First-principles data

Crystal & Space group & Method & Result \\
\hline
Al$_{4}$Ni$_{2}$TaTi & Pmm2 & SevenNet-l3i5 (machine-learned potential) & conventional cell volume 114.3 Å³; number of atoms in the cell 8; volume per atom 14.28 Å³ \\
NaTlO2 & R-3m & DFT (LDA) & cell volume V (hexagonal axes, 12 atoms) 155.2 Å³ \\
NbAl3 & Pm-3m & r2SCAN+rVV10 & unit cell volume (Z = 1) 62.44 Å³; volume per atom 15.61 Å³ \\
Cd$_{5}$Se$_{3}$Te$_{2}$ & Imm2 & DFT-PBE & unit cell volume 638.9 Å³; number of formula units Z 2 \\